compound & space group & theory & bulk modulus B$_0$ [GPa] \\
\hline
ZrTi$_2$Al$_4$ & I4/mmm & DFT-PBEsol & 117 \\